Computed values

* monoclinic BrInS2Sn (No. 11), atomically thin sheet, 2 layers: r2SCAN+rVV10 CBM depth below vacuum 4.65 eV
* (10-1)-oriented monoclinic As4Ca3Si2 surface (No. 14), Si termination above SiAs, from the bulk band edges: DFT-HSE06 CBM depth below vacuum 3.03 eV
* LiB13C2 (Imma), (110) surface, ending in B over B, from the bulk band edges: DFT-r2SCAN CBM depth below vacuum 2.99 eV
* (11-20)-oriented rhombohedral AsCaHZn surface (No. 166), 8.2 Å film: DFT-r2SCAN CBM depth below vacuum 2.67 eV
* (100)-oriented spinel Cr2Se4Zn surface, a half-occupied layer of Zn termination above 2 Se, from the bulk band edges: DFT-r2SCAN CBM depth below vacuum 5.25 eV
* (11-20)-oriented trigonal BaO6PtTe surface (No. 149), 5.3 Å film: DFT-PBEsol (remark: doubtful: the cells may differ in a second way, such as a distortion that only some of them made, so their differences needn't come from the stated change) CBM depth below vacuum 6.02 eV
* CaRhBi (Pnma), (100) surface, 3.6 Å film: r2SCAN+SOC CBM depth below vacuum 3.28 eV
* (010)-oriented monoclinic BaCoN3 surface (No. 12), BaCoN3 termination above BaCoN3, from the bulk band edges: DFT-r2SCAN CBM depth below vacuum 2.25 eV
* (11-20)-oriented rhombohedral ordered In0.25Al0.75P0.5As0.5 surface (No. 160), 4.0 Å film: DFT-HSE06 CBM depth below vacuum 3.46 eV
* Ge3As2Se6 (R-3m), (0001) surface, ending in Se over As, from the bulk band edges: r2SCAN+rVV10 CBM depth below vacuum 4.45 eV
* (0001)-oriented rhombohedral IrO12Sc6 surface (No. 148), 3 O termination above 3 O and 3 Sc, from the bulk band edges: DFT-r2SCAN CBM depth below vacuum 5.53 eV
* (101)-oriented tetragonal I4SeTl2 surface (No. 139), 11.7 Å film: DFT-PBEsol CBM depth below vacuum 4.04 eV
* CaZn3(CO3)4 (R32), (01-12) surface, ending in O over O, ZnC, O and O, from the bulk band edges: DFT-r2SCAN CBM depth below vacuum 2.27 eV
* (11-20)-oriented rhombohedral ordered Mg0.5Cd0.5Te surface (No. 160), 9.2 Å film: DFT (LDA) CBM depth below vacuum 3.78 eV
* (010)-oriented monoclinic AsGa2InSb2 surface (No. 8), 6.5 Å film: GAM CBM depth below vacuum 4.26 eV
* AgZn2BO4 (I-42m), (100) surface, 9.5 Å film: DFT-r2SCAN CBM depth below vacuum 5.49 eV